Calculated properties

| compound | symmetry | functional | result |
|---|---|---|---|
| monoclinic Ag2HgSiS3Se | Cm | GGA-PBEsol | volume of the unit cell (Z = 2) 358.9 Å³ |
| orthorhombic BiPb2NbO6 | Pmm2 | MS2 | volume of the unit cell (Z = 1) 167.7 Å³; volume per atom 16.77 Å³ |